Computed values

compound	space group	functional	result
skutterudite IrAs3	-	r²SCAN+D4	conventional cell volume 611.2 Å³; number of formula units Z 8
Pb5S2Se3	I4/mmm, #139	AM05	conventional cell volume 549.8 Å³; number of formula units Z 2; volume per atom 27.49 Å³
Ga8CoY2	P4/mmm, #123	r2SCAN meta-GGA	conventional cell volume 195.0 Å³; number of atoms in the cell 11
Hg5S3Se2	R3m, #160	DFT (PBEsol)	conventional cell volume (hexagonal axes) 801.5 Å³; number of formula units Z 3
AlGaAg2Sr	Imm2, #44	r2SCAN meta-GGA	conventional cell volume 221.2 Å³; number of formula units Z 2
CsCuZn2Te3	P42/mmc	r²SCAN+rVV10	conventional cell volume (14 atoms) 419.6 Å³; volume per atom 29.97 Å³
LiBaInSb2	I-4m2	PET-OMat-S (machine-learned potential)	conventional cell volume 308.4 Å³; number of formula units Z 2; volume per atom 30.84 Å³
TeSO5	P2_12_12_1, #19	r²SCAN+rVV10	conventional cell volume 367.1 Å³; number of formula units Z 4